Calculated properties

formula	symmetry	method	result
Hf₅NbRh₄	P4/mmm	PBEsol	unit-cell volume 173.1 Å³; number of formula units Z 1
Zr4NiCu	I422	r2SCAN	unit cell volume (Z = 2) 223.6 Å³; volume per atom 18.63 Å³
PbOs2O6	P4/mmm	HSE06	cell volume V (18 atoms) 229.9 Å³
CSn₂	C2/m	r2SCAN	volume of the unit cell 1355 Å³; number of formula units Z 16
CsLiO₄Te	I-4	PET-MAD-S 1.6 (machine-learned potential)	cell volume V (Z = 2) 287.2 Å³
AlO₆ScY₂	R-3	PBEsol	unit cell volume (hexagonal axes) 337.5 Å³; number of formula units Z 3
rubidium fluosilicate	Fm-3m	PBE	unit-cell volume (Z = 4) 644.6 Å³
TaVO5	Cc	r2SCAN+U	volume of the unit cell 401.0 Å³; number of atoms in the cell 28
PtNiGeSi	Pmn21	PBEsol	cell volume 112.7 Å³; number of atoms in the cell 8
Co₂NiW	P4/mmm	r2SCAN+rVV10	cell volume V (Z = 1) 45.12 Å³
YGa2AlN4	Pm	PET-OMAD-S (machine-learned potential)	unit cell volume 201.9 Å³; number of atoms in the cell 16
RbBrF	I4/mmm	PBEsol	volume of the unit cell 314.6 Å³; number of atoms in the cell 12
Mn₃O₆Ti	P1	r2SCAN+U	volume of the conventional unit cell 109.7 Å³; number of formula units Z 1
L12 InNi₃	-	PBE	volume of the conventional unit cell 52.50 Å³; number of formula units Z 1; volume per atom 13.12 Å³
Heusler GaRu₂Ti	Fm-3m	r2SCAN-L	conventional cell volume (16 atoms) 225.4 Å³; volume per atom 14.08 Å³
AgO₂Sc	P6₃/mmc	PET-MAD-S 1.6 (machine-learned potential)	conventional cell volume 110.1 Å³; number of atoms in the cell 8; volume per atom 13.77 Å³
AsCa₂Na₂P	P4mm	HSE06	volume of the unit cell 176.0 Å³; number of formula units Z 1
OSr₂Te	Cmcm	HSE06	volume of the conventional unit cell 457.3 Å³; number of atoms in the cell 16
Cd₃S₂Te₂Zn	Pmm2	Stillinger-Weber (force field)	cell volume V 221.8 Å³; number of formula units Z 1; volume per atom 27.72 Å³
Sc2Ru5B4	Pbam	r2SCAN	unit cell volume 253.7 Å³; number of formula units Z 2
Br₆Ga₂Pb	R3	PET-OMat-S+D3(BJ) (machine-learned potential)	unit-cell volume (hexagonal axes, 27 atoms) 897.9 Å³; volume per atom 33.26 Å³
ZnTe	F-43m	LDA	unit cell volume (Z = 4) 216.7 Å³; volume per atom 27.08 Å³
O₈TaTi₂V	Immm	PBE	unit cell volume 262.6 Å³; number of atoms in the cell 24; volume per atom 10.94 Å³
B₂Rh₃Sc	P-62m	PBEsol	unit cell volume 74.16 Å³; number of formula units Z 1